Computed values

We ran SevenNet-0 (machine-learned potential) on Y2GeSiO7 (space group Cm) and found that its cell volume V is 308.0 Å³ and its number of formula units Z is 2.

We ran r²SCAN on NaAuTe2 (space group C2/m) and found that its cell volume V is 253.4 Å³ and its number of atoms in the cell is 8.

We ran GGA-PBEsol on YAg2Ga2 (space group I4/mmm) and found that its cell volume V is 190.4 Å³, its number of atoms in the cell is 10 and its volume per atom is 19.04 Å³.

When Ta4GaTe4Se4 (space group F-43m) is calculated with MACE-MPA-0 (machine-learned potential), the cell volume V is 1339 Å³, the number of formula units Z is 4 and the volume per atom is 25.75 Å³.

We ran r²SCAN on CaMn(CO3)2 (space group R-3) and found that its cell volume V (hexagonal axes) is 335.7 Å³, its number of atoms in the cell is 30 and its volume per atom is 11.19 Å³.

When TaW (space group Cmm2) is calculated with GGA-PBEsol, the cell volume V (12 atoms) is 198.7 Å³.

When NaCl-type gadolinium nitride is calculated with GGA-PBE, the cell volume V is 124.1 Å³ and the number of atoms in the cell is 8.

We ran PET-OMAD-S (machine-learned potential) on Sn2SbSe4 (space group Fdd2) and found that its cell volume V (Z = 8) is 1553 Å³.

We ran LDA on HfFeRhTl (space group F-43m) and found that its cell volume V is 246.3 Å³ and its number of atoms in the cell is 16.

When Cd5ZnSSe5 (space group Pm) is calculated with Stillinger-Weber (force field), the cell volume V (12 atoms) is 315.2 Å³.

We ran r²SCAN on scheelite-type rubidium periodate and found that its cell volume V (24 atoms) is 457.0 Å³ and its volume per atom is 19.04 Å³.

When HoCu3I6 (space group Pmn21) is calculated with r²SCAN, the cell volume V (Z = 2) is 684.0 Å³.

When B2 ScAl (space group Pm-3m) is calculated with MS2, the cell volume V is 37.67 Å³, the number of formula units Z is 1 and the volume per atom is 18.83 Å³.

We ran PBE+D3(BJ) on CaPbPI (space group Pmm2) and found that its cell volume V is 159.0 Å³ and its number of atoms in the cell is 4.

We ran MACE-MPA-0 (machine-learned potential) on Ti4CuAl5 (space group P-6m2) and found that its cell volume V (10 atoms) is 159.2 Å³.

We ran GGA-PBE on vanadium(III) phosphate (space group I-4) and found that its cell volume V is 209.6 Å³, its number of atoms in the cell is 12 and its volume per atom is 17.47 Å³.